O$_{10}$TiUV$_{2}$ [C2/c] was studied in r2SCAN meta-GGA, where its conventional cell volume equals 691.6 Å³, its number of atoms in the cell equals 56 and its volume per atom equals 12.35 Å³.